Calculated properties

antifluorite K2S, electrons by r2SCAN with spin–orbit coupling => S at carrier concentration 1e+18 cm⁻³ and T = 900 K -512 μV/K, S at carrier concentration 1e+19 cm⁻³ and T = 900 K -316 μV/K, S at carrier concentration 1e+20 cm⁻³ and T = 900 K -139 μV/K
C9H7NaO7 (#2), holes by HSE06 with spin–orbit coupling => S at carrier concentration 1e+18 cm⁻³ and T = 900 K 728 μV/K, S at carrier concentration 1e+19 cm⁻³ and T = 900 K 530 μV/K, S at carrier concentration 1e+20 cm⁻³ and T = 900 K 331 μV/K, S at carrier concentration 1e+21 cm⁻³ and T = 900 K 128 μV/K